Calculated properties

Mg2Cd3Se5 in Cm was studied in r2SCAN meta-GGA, where its volume of the unit cell equals 555.6 Å³, its number of formula units Z equals 2 and its volume per atom equals 27.78 Å³.